{"compound": "Y5Ru4Pd", "space_group": "P4/mmm", "method": "DFT-r2SCAN", "volume-specific absorption cross-section σ_abs/V of a small sphere in H₂O (400–700 nm) [μm²/μm³]": 20, "volume-specific absorption cross-section σ_abs/V of a small sphere in H₂O (700–1350 nm) [μm²/μm³]": 6.7}